Simulation summary

## V7Ge in Pm-3
MACE-MPA-0 (machine-learned potential) results
GH: 63.26 GPa
Young's modulus E in the Hill approximation: 164.6 GPa
c11: 235.3 GPa
c12: 88.82 GPa
c44: 57.35 GPa
Poisson's ratio (Voigt–Reuss–Hill average): 0.301

## Sc3Au2In in P4/mmm
SevenNet-l3i5 (machine-learned potential) results
GH: 21.31 GPa
Young's modulus E in the Hill approximation: 58.91 GPa
c11: 109.1 GPa
c12: 71.02 GPa
c13: 74.85 GPa
c33: 92.81 GPa

## RbLaSeTe in R3m, no. 160
PET-OMAD-S (machine-learned potential) results
GH: 11.00 GPa
Young's modulus E in the Hill approximation: 29.19 GPa
c11: 43.83 GPa
c12: 22.11 GPa
c13: 19.78 GPa
c33: 41.74 GPa

## COSe in R3m, no. 160, constrained to the COS lattice
r2SCAN+D3(BJ) results
GH: 6.82 GPa
Young's modulus E in the Hill approximation: 17.43 GPa
c11: 18.95 GPa
c12: 8.12 GPa
c13: 3.61 GPa

## FrPbF3 in R3c, no. 161
PET-MAD-S 1.6 (machine-learned potential) results
remark: doubtful
GH: 19.72 GPa
Young's modulus E in the Hill approximation: 51.90 GPa
c11: 71.72 GPa
c12: 31.27 GPa
c13: 38.29 GPa
c33: 64.42 GPa

## Nb2WSi6 in C222, no. 21
PET-OMat-S (machine-learned potential) results
GH: 131.9 GPa
Young's modulus E in the Hill approximation: 320.4 GPa
Poisson's ratio (Voigt–Reuss–Hill average): 0.214
longitudinal sound velocity vl (polycrystalline): 7.250 km s⁻¹
transverse elastic wave velocity in the polycrystal: 4.372 km s⁻¹
elastic-constant Debye temperature TD: 591.8 K

## Co2IrAl3 in P4/mmm, no. 123
MACE-MPA-0 (machine-learned potential) results
GH: 115.5 GPa
Young's modulus E in the Hill approximation: 292.8 GPa
c11: 343.8 GPa
c12: 138.7 GPa
c13: 151.3 GPa
c33: 321.7 GPa

## Ce2CoNiN in P4/mmm
MACE-MPA-0 (machine-learned potential) results
GH: 23.30 GPa
Young's modulus E in the Hill approximation: 65.07 GPa
c11: 152.4 GPa
c12: 76.69 GPa
c13: 66.49 GPa
c33: 225.3 GPa

## NaClF6 in R-3, no. 148
PET-MAD-S 1.6+D3(BJ) (machine-learned potential) results
GH: 7.68 GPa
Young's modulus E in the Hill approximation: 20.98 GPa
c11: 28.68 GPa
c12: 19.53 GPa
c13: 21.89 GPa
c33: 68.30 GPa

## Nb3Co in Fm-3m
MACE-MPA-0 (machine-learned potential) results
GH: 65.66 GPa
Young's modulus E in the Hill approximation: 179.0 GPa
c11: 312.6 GPa
c12: 171.0 GPa
c44: 62.44 GPa
Poisson's ratio (Voigt–Reuss–Hill average): 0.363

## LaHfAgN in Cmcm, no. 63
SevenNet-l3i5 (machine-learned potential) results
GH: 23.67 GPa
Young's modulus E in the Hill approximation: 64.65 GPa
Poisson's ratio (Voigt–Reuss–Hill average): 0.366
longitudinal sound velocity vl (polycrystalline): 3.472 km s⁻¹
transverse elastic wave velocity in the polycrystal: 1.597 km s⁻¹
elastic-constant Debye temperature TD: 198.5 K

## ordered Sr2Au2As0.5P0.5Bi in P3m1, no. 156
PET-MAD-S 1.6 (machine-learned potential) results
GH: 24.90 GPa
Young's modulus E in the Hill approximation: 64.11 GPa
c11: 103.5 GPa
c12: 53.71 GPa
c13: 26.80 GPa
c33: 59.89 GPa

## Ta3NbRu5Co in Cm, no. 8
PET-OMat-S (machine-learned potential) results
GH: 97.32 GPa
Young's modulus E in the Hill approximation: 257.8 GPa
max. Γ phonon freq. (computed cell): 240.8 1/cm
ΔH_mix relative to Nb4Ru5Co (C2/m) and Ta4Ru5Co (C2/m): 4.556 meV/atom
Poisson's ratio (Voigt–Reuss–Hill average): 0.325
longitudinal sound velocity vl (polycrystalline): 5.363 km s⁻¹

## Ba2Ga6SiGe in Amm2, 1 + 1 superlattice
PET-MAD-S 1.6 (machine-learned potential) results
GH: 25.01 GPa
Young's modulus E in the Hill approximation: 64.44 GPa
Poisson's ratio (Voigt–Reuss–Hill average): 0.288
longitudinal sound velocity vl (polycrystalline): 3.760 km s⁻¹
transverse elastic wave velocity in the polycrystal: 2.051 km s⁻¹
elastic-constant Debye temperature TD: 242.4 K

## SrMgZn3 in I-4m2, no. 119
PET-MAD-S 1.6 (machine-learned potential) results
GH: 14.56 GPa
Young's modulus E in the Hill approximation: 39.16 GPa
c11: 47.32 GPa
c12: 38.46 GPa
c13: 38.16 GPa
c33: 55.34 GPa

## Pd3Sb2 in Ibam
MACE-MPA-0 (machine-learned potential) results
GH: 23.96 GPa
Young's modulus E in the Hill approximation: 66.57 GPa
Poisson's ratio (Voigt–Reuss–Hill average): 0.390
longitudinal sound velocity vl (polycrystalline): 3.705 km s⁻¹
transverse elastic wave velocity in the polycrystal: 1.576 km s⁻¹
elastic-constant Debye temperature TD: 197.5 K